Simulation summary

r2SCAN gives yttrium iron boride (Y4Fe3B6) [C2/m] an incompressibility of 103 GPa.
r2SCAN gives strontium gadolinium oxide (Sr2GdO4) [Pbam] a one-dimensional rms displacement of Sr atoms at 298 K of 0.081 Å, a one-dimensional rms displacement of Gd atoms at 298 K of 0.070 Å and a one-dimensional rms displacement of O atoms at 298 K of 0.091 Å.
r2SCAN+U+rVV10 predicts that Cr3SeI6Br [P3m1] has a total magnetic moment per atom of 0.82 μB per atom.
r2SCAN+U+rVV10 predicts that MoOSeCl7 [P-1] has a total magnetic moment per atom of 0.00 μB per atom.
r2SCAN with HSE06 band edges predicts that a N interstitial (N_i) in scandium tungsten nitride (ScWN3) [P21/m] (in equilibrium with the phases into which the crystal would decompose) (remark: further charges may be stable) has a formation energy with the Fermi level at midgap of 1.99 eV.
LAK predicts that Cd3PbSeS3 [Cm] has an electron band mass of 0.48 m_0.
r2SCAN gives intermetallic LiHf2Al5 [Pbam] a transport spin polarisation P_t (negative for minority spin) of 0.00 %, a minimum directional plasma frequency of 4.83 eV, a max. eigenvalue of the ω_p tensor of 5.09 eV, a bulk resistivity times mean free path, ρ_0λ of 16.8 10⁻¹⁶ Ω m², a ρλ along the best axis of 15.4 10⁻¹⁶ Ω m² and a resistivity–mean free path product along the least favorable axis of 17.9 10⁻¹⁶ Ω m².
r2SCAN predicts that the (10-10) surface of Ba3Al5 [P63/mmc] (ending in half a plane of Ba over 2 Al) has a scalar surface stress ½ Tr f (positive if tensile) of 0.1 N/m.